{"formula": "Pb₃Zn₄SiAs₈", "sg": "C2, monoclinic", "xc": "r2SCAN meta-GGA", "unit cell volume (32 atoms) [Å³]": 810.0, "volume per atom [Å³]": 25.31}
{"formula": "IrAlF6", "sg": "R-3", "xc": "r2SCAN meta-GGA", "unit cell volume (hexagonal axes) [Å³]": 270.9, "number of atoms in the cell": 24}
{"formula": "TaLu₂KO₆", "sg": "C2/m, monoclinic", "xc": "GGA-PBEsol", "unit cell volume [Å³]": 531.2, "number of atoms in the cell": 40, "volume per atom [Å³]": 13.28}
{"formula": "InMg₂Mn", "sg": "Fm3̄m, cubic", "xc": "MACE-MPA-0 (machine-learned potential)", "unit cell volume (16 atoms) [Å³]": 319.7}